DFT results

Compound, Symmetry, Method, Result
NbTi3O8 (niobium titanium oxide), C2/m, GFN1-xTB (tight binding), unit-cell volume 226.7 Å³; number of atoms in the cell 24
ScWAs3 (scandium tungsten arsenide), P2_1/m, r2SCAN+rVV10, conventional cell volume (10 atoms) 180.8 Å³
YZr2Rh4Zn, R-3m, r2SCAN, "unit cell volume (hexagonal axes, 24 atoms) 411.4 Å³"
Cr3PtP4, Pm, r2SCAN, volume of the conventional unit cell (8 atoms) 111.8 Å³